[PET-OMat, on slabs that it relaxed and DFT didn't] CsGdO2 (space group R-3m): mean surface energy γ of the equilibrium morphology, with slab geometries optimised by an ML potential alone = 0.23 J/m^2, Wulff area fraction of the predominant crystal form, from slabs optimized solely with a machine-learned interatomic potential = 42 %, equilibrium crystal shape (ECS) flatness with MLFF-only slab relaxation = 1.41, equilibrium crystal shape (ECS) elongation from MLIP-only slab relaxations = 1, ECS sphericity from surface slabs optimised with an ML potential alone = 0.86
[PET-OMat, on slabs that it relaxed and DFT didn't] KO3 (space group I4/mcm): mean surface energy γ of the equilibrium morphology, with slab geometries optimised by an ML potential alone = 0.16 J/m^2, Wulff area fraction of the predominant crystal form, from slabs optimized solely with a machine-learned interatomic potential = 73 %, equilibrium crystal shape (ECS) flatness with MLFF-only slab relaxation = 1, equilibrium crystal shape (ECS) elongation from MLIP-only slab relaxations = 1.12, ECS sphericity from surface slabs optimised with an ML potential alone = 0.94